| Formula | Functional | Remark | Result |
|---|---|---|---|
| CaIn2P2(0001) [P6_3/mmc] with a Rb2TeCl6(111) [Fm-3m] overlayer | r2SCAN+rVV10 | - | work of separation 0.822 J/m^2; shortest nearest-neighbor distance across the interface 2.39 Å; potential step due to the interface dipole 0.591 eV |
| Fm-3m VN(100) on P4/nmm ThOS(001) | r2SCAN+rVV10 | this method failed a lab check: work of separation | work of separation 0.808 J/m^2 |
| ZnO(11-20) [P6_3mc] with a CuSe2(010) [Pnnm] overlayer | r2SCAN+rVV10 | this method failed a lab check: work of separation | work of separation 0.54 J/m^2 |
| GeO2(110) [P4_2/mnm] with a Ba3P4(110) [Fdd2] overlayer | r2SCAN+rVV10 | - | work of separation 1.07 J/m^2; shortest nearest-neighbor distance across the interface 2.58 Å; potential step due to the interface dipole -2.33 eV |
| YSi2(10-11) [P6/mmm] with a Mo2GaC(0001) [P6_3/mmc] overlayer | r2SCAN+rVV10 | - | work of separation 3.87 J/m^2; shortest nearest-neighbor distance across the interface 2.50 Å; junction contact potential 0.65 eV |
| film of Co(0001) on V-terminated V2AlC(0001) | r2SCAN+rVV10 | this method failed its lab check | work of separation 5.13 J/m^2; Wad (capped at 2γ_metal) 5.10 J/m^2; contact angle θ 0 degrees |
| I4/mmm HfH2(112) on I41/amd HfSiO4(110), fit 2 | r2SCAN+rVV10 | this method failed a lab check: work of separation | work of separation 1.39 J/m^2 |
| film of Co(0001) on ScPO4(100) | r2SCAN+rVV10 | this method failed a lab check: a work of adhesion's change between two substrates | work of separation 0.770 J/m^2; Wad (capped at 2γ_metal) 0.774 J/m^2; contact angle θ 134 degrees |
| Cmcm TaB(010) on P6/mmm SrPd5(10-10) | r2SCAN+rVV10 | - | work of separation 5.30 J/m^2; shortest nearest-neighbor distance across the interface 2.32 Å; junction contact potential -0.83 eV |
| SrS(100) [Fm-3m] with an Y3Ge4(001) [Cmcm] overlayer | r2SCAN+rVV10 | this method failed a lab check: work of separation | work of separation 0.736 J/m^2 |
| Sb2Se3(100) [Pnma] with a Co2B(101) [I4/mcm] overlayer | r2SCAN+rVV10 | this method failed a lab check: work of separation | work of separation 1.95 J/m^2 |
| CuInS2(110) [I-42d] with a Si3N4(10-10) [P31c] overlayer | r2SCAN+rVV10 | - | work of separation 1.68 J/m^2; shortest nearest-neighbor distance across the interface 2.06 Å; potential step due to the interface dipole -0.828 eV |
| AgIn5Se8(001) [P-42m] with a ZnSe(110) [F-43m] overlayer | r2SCAN+rVV10 | - | work of separation 0.24 J/m^2; shortest nearest-neighbor distance across the interface 2.82 Å; potential step due to the interface dipole -0.34 eV |
| Bi2Te3(0001) [R-3m] with a SrCl2(111) [Fm-3m] overlayer | r2SCAN+rVV10 | - | work of separation 0.172 J/m^2; shortest nearest-neighbor distance across the interface 3.51 Å; potential step due to the interface dipole 0.103 eV |
| CdTe(100) [F-43m] with a HgCdTe2(001) [P-4m2] [zincblende (100)] overlayer | r2SCAN+rVV10 | - | work of separation 0.677 J/m^2; shortest nearest-neighbor distance across the interface 2.82 Å; potential step due to the interface dipole -0.0560 eV |
| SrZrO3(001) [Pnma] with a Rh2S3(001) [Pbcn] overlayer | r2SCAN+rVV10 | - | work of separation 1.42 J/m^2; shortest nearest-neighbor distance across the interface 2.09 Å; potential step due to the interface dipole 1.77 eV |
| film of Ta(110) on PbF2(111) | r2SCAN+rVV10 | the interface didn't stay intact; this method failed its lab check | work of separation 1.62 J/m^2; Wad (capped at 2γ_metal) 1.62 J/m^2; contact angle θ 116 degrees |
| BN(0001) [P6_3/mmc] with a TaSb2(20-1) [C2/m] overlayer | r2SCAN+rVV10 | this method failed a lab check: work of separation | work of separation 0.339 J/m^2 |
| R3m BaTiO3(11-20) on P42/mnm SnO2(110), fit 4 | r2SCAN+rVV10 | - | work of separation 1.70 J/m^2; shortest nearest-neighbor distance across the interface 2.02 Å; potential step due to the interface dipole -1.51 eV |
| Ga2AsP(100) [P-4m2] [zincblende (110)] with an YbSi2(11-21) [P6/mmm] overlayer, lattice match 2 | r2SCAN+rVV10 | this method failed a lab check: work of separation | work of separation 1.25 J/m^2 |
| MnTiO3(01-12) [R-3] with a GaN(11-20) [P6_3mc] overlayer | r2SCAN+rVV10 | - | work of separation 2.56 J/m^2; shortest nearest-neighbor distance across the interface 1.89 Å; potential step due to the interface dipole 0.45 eV |
| SrBi2O4(100) [C2/m] with a PtSi(100) [Pnma] overlayer | r2SCAN+rVV10 | this method failed a lab check: work of separation | work of separation 1.09 J/m^2 |
| film of Na(110) on N-terminated Ta2N(0001) | r2SCAN+rVV10 | - | work of separation 1.36 J/m^2; Wad (capped at 2γ_metal) 0.526 J/m^2; contact angle θ 0 degrees; interface spacing 1.78 Å |
| NaF(100) [Fm-3m] with a LaTe(100) [Fm-3m] overlayer, lattice match 2 | r2SCAN+rVV10 | this method failed a lab check: work of separation | work of separation 0.298 J/m^2 |